First-principles data

According to PET-OMAD-S (machine-learned potential), AuPO2 (R-3m, No. 166) has a cell volume V (hexagonal axes) of 153.6 Å³, a number of formula units Z of 3 and a volume per atom of 12.80 Å³.
At the r²SCAN level, Ta3Sn2SbO12 (P1, No. 1) shows a cell volume V (18 atoms) of 232.9 Å³.
According to r²SCAN, beta-ZrBaF6 has a cell volume V (32 atoms) of 479.7 Å³ and a volume per atom of 14.99 Å³.
According to PET-OMat-S+D3(BJ) (machine-learned potential), CaHfIrGa (F-43m) has a cell volume V of 277.8 Å³ and a number of atoms in the cell of 16.
At the HSE06+D3(BJ) level, NbTaCSe2 (C2/m, No. 12) shows a cell volume V (20 atoms) of 323.9 Å³.
At the PBE level, Bi2KRbO4 (C2, No. 5) shows a cell volume V of 346.4 Å³ and a number of formula units Z of 2.
At the r2SCAN+rVV10 level, NiSeO4 (Cmcm, No. 63) shows a cell volume V of 272.6 Å³ and a number of formula units Z of 4.
According to r2SCAN+rVV10, TaFr2OCl5 (I4mm, No. 107) has a cell volume V of 541.4 Å³, a number of formula units Z of 2 and a volume per atom of 30.08 Å³.
According to r2SCAN+rVV10, RaAg2SnTe4 (I222) has a cell volume V (16 atoms) of 555.4 Å³.
According to r2SCAN+U, Fe3Rb5O6 (I-42d, No. 122) has a cell volume V (Z = 4) of 1110 Å³ and a volume per atom of 19.82 Å³.
At the PBEsol level, YCo3Ni2 (P6/mmm) shows a cell volume V of 78.54 Å³ and a number of atoms in the cell of 6.
According to PBEsol, Th4C3 (Pm-3m) has a cell volume V (7 atoms) of 144.4 Å³.
At the PBEsol level, Pt6GeSi2 (Cmcm, No. 63) shows a cell volume V of 564.3 Å³, a number of formula units Z of 4 and a volume per atom of 15.67 Å³.
According to PET-OMAD-S (machine-learned potential), MoWSi4 (Cmme, No. 67) has a cell volume V of 319.8 Å³ and a number of formula units Z of 4.
At the MACE-MPA-0+D3(BJ) (machine-learned potential) level, TaLiO3 (P4/mbm, No. 127) shows a cell volume V of 114.4 Å³ and a number of formula units Z of 2.
According to PBE, rocksalt CsH has a cell volume V (8 atoms) of 266.4 Å³ and a volume per atom of 33.30 Å³.